First-principles data

RbCd4As3 [R-3m] / PBE / D_calc: 5.59 g/cm³ / E_compound − E_competing phases: -14 meV/atom / cohesive energy of the solid: 1.83 eV/atom / total DOS at the Fermi energy: 0.04 per eV per atom
ZrZnGa [Cmmm] / r2SCAN / D_calc: 7.22 g/cm³ / E_compound − E_competing phases: 74 meV/atom / cohesive energy of the solid: 3.82 eV/atom / total DOS at the Fermi energy: 0.36 per eV per atom
Li₂AuTl [F4̄3m] / r2SCAN / D_calc: 9.66 g/cm³ / E_compound − E_competing phases: 6 meV/atom / cohesive energy of the solid: 2.55 eV/atom / total DOS at the Fermi energy: 0.30 per eV per atom
HfFe₄Si₃ [R3̄m] / PBE / D_calc: 8.61 g/cm³ / E_compound − E_competing phases: 82 meV/atom / cohesive energy of the solid: 5.44 eV/atom / total DOS at the Fermi energy: 0.17 per eV per atom